Calculated properties

- monoclinic Ca₃Ga₂N₄ (C2/c, No. 15), Ga_{Ca}, site 4e at 0 0.1 0.25: r²SCAN with HSE06 band edges emission FWHM at 300 K for hole capture in charge state 0 0.54 eV
- Cd5ZnSe5Te (P3), neutral Te-on-Cd antisite (site 3 of 3), 36-atom cell, from the pure elements: DFT-PBEsol E_form 2.6 eV
- tetragonal AgInSiSe₄ (I4̄, No. 82): r²SCAN+rVV10 Ag RMS displacement per axis at 298 K 0.156 angstrom, In RMS displacement per axis at 298 K 0.118 angstrom, Si RMS displacement per axis at 298 K 0.101 angstrom, Se RMS displacement per axis at 298 K 0.113 angstrom
- triclinic C₁₇H₁₅BrN₂O₂ (P1̄, No. 2): r²SCAN+rVV10 shifted to the HSE06 gap refractive index at 589 nm in a direction 49° from the b axis 1.70, n(589 nm) at 34° from the a axis 1.86, principal index of refraction at λ = 589 nm with vibration direction 14° from c 1.92